Q: What does r2SCAN give for Rh$_6$Zn$_5$Sn (space group No. 65)?
A: The L* is 77, the colour parameter a* is -1, the b* value is 1 and the CIELAB chroma C* is 1.

Task: estimate the EAM (force field) result for PtAu$_4$Ag$_4$ (space group No. 139).
Answer: incompressibility 150 GPa